{"formula": "Ag2CdSiSe4", "sg": "#121", "case": "conduction-band electrons", "xc": "r2SCAN + spin-orbit coupling", "remark": "The undoped crystal's own electrons and holes change the coefficient by 10 μV/K or more up to 10¹⁸ per cm³ at 900 K, and the second set's often at heavier doping and lower temperature too. Those values hang on the gap, and on giving electrons and holes the same relaxation time. r2SCAN usually makes a gap too narrow. HSE06 gives these bands a gap of 1.40 eV", "Seebeck coefficient at 300 K (doping 1e+18 per cm³) [μV/K]": -233, "Seebeck coefficient at 300 K (doping 1e+19 per cm³) [μV/K]": -83, "Seebeck coefficient at 300 K (doping 1e+20 per cm³) [μV/K]": -24}
{"formula": "Ca3ZnO4", "sg": "#31", "case": "conduction-band electrons", "xc": "r2SCAN + spin-orbit coupling", "Seebeck coefficient at 300 K (doping 1e+18 per cm³) [μV/K]": -384, "Seebeck coefficient at 300 K (doping 1e+19 per cm³) [μV/K]": -195, "Seebeck coefficient at 300 K (doping 1e+20 per cm³) [μV/K]": -60}
{"formula": "Ge5As2Te8", "sg": "#164", "case": "hole-type charge carriers", "xc": "HSE06 + spin-orbit coupling", "Seebeck coefficient at 300 K (doping 1e+18 per cm³) [μV/K]": 224, "Seebeck coefficient at 300 K (doping 1e+19 per cm³) [μV/K]": 99}
{"formula": "CaAlF5 (calcium pentafluoroaluminate)", "sg": "#14", "case": "hole-type charge carriers", "xc": "r2SCAN + spin-orbit coupling", "remark": "The holes are so heavy that they may hop rather than move in bands, which the calculation assumes", "Seebeck coefficient at 300 K (doping 1e+18 per cm³) [μV/K]": 804, "Seebeck coefficient at 300 K (doping 1e+19 per cm³) [μV/K]": 606, "Seebeck coefficient at 300 K (doping 1e+20 per cm³) [μV/K]": 408, "Seebeck coefficient at 300 K (doping 1e+21 per cm³) [μV/K]": 214}
{"formula": "α-SrSiO3", "sg": "C2/c", "case": "electrons", "xc": "HSE06 + spin-orbit coupling", "Seebeck coefficient at 300 K (doping 1e+18 per cm³) [μV/K]": -395, "Seebeck coefficient at 300 K (doping 1e+19 per cm³) [μV/K]": -205, "Seebeck coefficient at 300 K (doping 1e+20 per cm³) [μV/K]": -64}
{"formula": "Y2CrO6", "sg": "C2/c", "case": "electrons", "xc": "r2SCAN + spin-orbit coupling", "remark": "The electrons are so heavy that they may hop rather than move in bands, which the calculation assumes", "Seebeck coefficient at 300 K (doping 1e+18 per cm³) [μV/K]": -719, "Seebeck coefficient at 300 K (doping 1e+19 per cm³) [μV/K]": -521, "Seebeck coefficient at 300 K (doping 1e+20 per cm³) [μV/K]": -324, "Seebeck coefficient at 300 K (doping 1e+21 per cm³) [μV/K]": -141}
{"formula": "LiBiO2", "sg": "Ibam", "case": "electrons", "xc": "r2SCAN + spin-orbit coupling", "Seebeck coefficient at 300 K (doping 1e+18 per cm³) [μV/K]": -564, "Seebeck coefficient at 300 K (doping 1e+19 per cm³) [μV/K]": -366, "Seebeck coefficient at 300 K (doping 1e+20 per cm³) [μV/K]": -170, "Seebeck coefficient at 300 K (doping 1e+21 per cm³) [μV/K]": -39}
{"formula": "CsNaTiO3", "sg": "#63", "case": "conduction-band electrons", "xc": "HSE06 + spin-orbit coupling", "Seebeck coefficient at 300 K (doping 1e+18 per cm³) [μV/K]": -572, "Seebeck coefficient at 300 K (doping 1e+19 per cm³) [μV/K]": -375, "Seebeck coefficient at 300 K (doping 1e+20 per cm³) [μV/K]": -191, "Seebeck coefficient at 300 K (doping 1e+21 per cm³) [μV/K]": -72}